First-principles data

compound; method; remark; result
Ta2C(10-10) grown on AgCd2GaS4(100); r²SCAN+rVV10; this method failed a lab check: work of separation; interfacial work of separation 2.86 J m⁻²
KBr(110) grown on GaAs(110); r²SCAN+rVV10; -; "interfacial work of separation 0.239 J m⁻²; shortest interatomic distance across the interface 2.56 Å; interface dipole potential -1.15 eV"
film of TiN(001) on SrO-terminated SrTiO3(001); r²SCAN+rVV10; "the interface didn't stay intact; this method failed a lab check: a work of adhesion's change between two substrates"; "interfacial work of separation 0.81 J m⁻²; interfacial work of adhesion (bounded above by 2γ of the metal) 0.81 J m⁻²; contact angle 123 deg"
TlBiS2(10-14) grown on GaAs(110), coincidence cell 3; r²SCAN+rVV10; -; "interfacial work of separation 0.734 J m⁻²; shortest interatomic distance across the interface 2.36 Å; interface dipole potential -0.981 eV"
R-3m KSmS2(10-14) on P4mm BaTiO3(210), fit 3; r²SCAN+rVV10; -; "interfacial work of separation 0.890 J m⁻²; shortest interatomic distance across the interface 2.30 Å; interface dipole potential 0.457 eV"
Si(110) grown on Ba2TiO4(10-1); r²SCAN+rVV10; -; "interfacial work of separation 1.72 J m⁻²; shortest interatomic distance across the interface 1.70 Å; interface dipole potential 2.76 eV"
P-3m1 PdTe2(0001) on I4/m Nb5Se4(110); r²SCAN+rVV10; -; "interfacial work of separation 0.82 J m⁻²; shortest interatomic distance across the interface 2.79 Å; CPD 1.11 eV"
Sn(110) grown on TaC(100); r²SCAN+rVV10; -; "interfacial work of separation 1.11 J m⁻²; shortest interatomic distance across the interface 2.39 Å; CPD 0.870 eV"